[isotropic Eliashberg theory in r2SCAN] COTi4 [I-4m2], spin-orbit: if heavy: superconducting temperature by isotropic Eliashberg theory = 1.6 K
[isotropic Eliashberg theory in r2SCAN] TmZnGa [P63mc]: superconducting temperature by isotropic Eliashberg theory = 0.0 K